Calculated properties

| Crystal | Symmetry | Theory | Result |
|---|---|---|---|
| titanium(III) sulfide | #9 | r2SCAN meta-GGA | states at the Fermi level per eV per atom of its element (Ti 3d) 1.01; states at the Fermi level per eV per atom of its element (S 3p) 0.089 |
| NiPd₂Se₄ | #12 | r2SCAN meta-GGA | states at the Fermi level per eV per atom of its element (Ni 3d) 0.63; states at the Fermi level per eV per atom of its element (Pd 4d) 0.36; states at the Fermi level per eV per atom of its element (Se 4p) 0.46 |
| Y₆GaAl₂ | #71 | r2SCAN meta-GGA | states at the Fermi level per eV per atom of its element (Y 4d) 0.58; states at the Fermi level per eV per atom of its element (Ga 4s) 0.016; states at the Fermi level per eV per atom of its element (Ga 4p) 0.12; states at the Fermi level per eV per atom of its element (Al 3p) 0.34 |
| RuAgSb₆ | #12 | r2SCAN+rVV10 | states at the Fermi level per eV per atom of its element (Ru 4d) 0.63; states at the Fermi level per eV per atom of its element (Ag 4d) 0.21; states at the Fermi level per eV per atom of its element (Sb 5s) 0.059; states at the Fermi level per eV per atom of its element (Sb 5p) 0.36 |
| Sr₄GaP₄ | #137 | r2SCAN+rVV10 | states at the Fermi level per eV per atom of its element (Sr 4d) 0.17; states at the Fermi level per eV per atom of its element (Ga 4s) 0.001; states at the Fermi level per eV per atom of its element (Ga 4p) 0.005; states at the Fermi level per eV per atom of its element (P 3p) 1.07 |
| Ta6C3N | R3 | r2SCAN meta-GGA | states at the Fermi level per eV per atom of its element (Ta 5d) 0.61; states at the Fermi level per eV per atom of its element (C 2p) 0.16; states at the Fermi level per eV per atom of its element (N 2p) 0.14 |
| Y₂PdIn₃ | #25 | r2SCAN meta-GGA | states at the Fermi level per eV per atom of its element (Y 4d) 0.86; states at the Fermi level per eV per atom of its element (Pd 4d) 0.23; states at the Fermi level per eV per atom of its element (In 5s) 0.032; states at the Fermi level per eV per atom of its element (In 5p) 0.30 |
| La₃Pd₂CuAl₃ | #189 | r2SCAN meta-GGA | states at the Fermi level per eV per atom of its element (La 5d) 0.66; states at the Fermi level per eV per atom of its element (La 4f) 0.10; states at the Fermi level per eV per atom of its element (Pd 4d) 0.15; states at the Fermi level per eV per atom of its element (Cu 3d) 0.10; states at the Fermi level per eV per atom of its element (Al 3p) 0.52 |
| LiSr₄Ag₃ | #25 | r2SCAN meta-GGA | states at the Fermi level per eV per atom of its element (Sr 4d) 0.74; states at the Fermi level per eV per atom of its element (Ag 4d) 0.026 |
| Lu2Co2Pb | Cmmm | r2SCAN meta-GGA | states at the Fermi level per eV per atom of its element (Lu 5d) 0.23; states at the Fermi level per eV per atom of its element (Lu 4f) 0.001; states at the Fermi level per eV per atom of its element (Co 3d) 0.17; states at the Fermi level per eV per atom of its element (Pb 6s) 0.014; states at the Fermi level per eV per atom of its element (Pb 6p) 0.29 |
| LuOs2Al10 | Cmcm | r2SCAN meta-GGA | states at the Fermi level per eV per atom of its element (Lu 5d) 0.45; states at the Fermi level per eV per atom of its element (Lu 4f) 0.002; states at the Fermi level per eV per atom of its element (Os 5d) 0.27; states at the Fermi level per eV per atom of its element (Al 3p) 0.17 |
| CaPtZnGe2 | I-4m2 | r2SCAN meta-GGA | states at the Fermi level per eV per atom of its element (Ca 3d) 0.27; states at the Fermi level per eV per atom of its element (Pt 5d) 0.32; states at the Fermi level per eV per atom of its element (Zn 3d) 0.016; states at the Fermi level per eV per atom of its element (Ge 4s) 0.039; states at the Fermi level per eV per atom of its element (Ge 4p) 0.35 |